{"compound": "PdO2", "space_group": "Pnnm", "observed": "PdO2 (rutile, P42/mnm): density = 7.44 g/cm³ (powder, pycnometric)", "method": "r2SCAN meta-GGA", "density [g/cc]": 7.33, "cohesive energy (E_coh) [eV atom⁻¹]": 3.71}
{"compound": "Li3LuAs2", "space_group": "P-3m1, #164", "method": "HSE06, on the structure from r2SCAN", "HSE06 electronic dielectric constant": 10.23}